Calculated properties

orthorhombic WCoB (space group Pnma) was studied in r2SCAN, where its total spin moment equals 0.00 μB per formula unit. trigonal Fe₂Co₇Pd (space group P3m1) was studied in r2SCAN (remark: another spin order may be lower), where its total spin moment equals 18.45 μB per formula unit. Within r2SCAN+rVV10, monoclinic Y₂ZnNiSe₅ (space group Pm) (remark: the magnetic order is undecided) is found to have a total spin moment of 0.00 μB per formula unit. orthorhombic BaNiTiO₄ (space group Pmc2₁) was studied in r2SCAN+U, where its total spin moment equals 0.00 μB per formula unit.